Calculated properties

DFT (r2SCAN) gives MgAg2Cd in Fm-3m a R at λ = 450 nm of 69 %, a R at λ = 550 nm of 49 %, a R at λ = 633 nm of 73 % and a R at λ = 650 nm of 80 %.

DFT (r2SCAN) gives Ti12SnBi3 in Pmmm a net magnetic moment μ of 0.68 μ_B/atom.